First-principles data

1. KTl2TbBr6 (R3): r2SCAN+rVV10 (remark: 4f levels left out) energy above hull 35 meV/atom, density 4.95 g/cm³, formation energy with spin-orbit coupling -1.590 eV/atom
2. Rb2(OH)Br (P2_1/m), electron carriers: r2SCAN + SOC Seebeck coefficient at 300 K (doping 1e+18 per cm³) -377 μV/K, Seebeck coefficient at 300 K (doping 1e+19 per cm³) -189 μV/K, Seebeck coefficient at 300 K (doping 1e+20 per cm³) -56 μV/K